At the HSE06 level, Au2Cu3NiIn2 (Amm2) shows a conventional cell volume of 248.4 Å³ and a number of atoms in the cell of 16.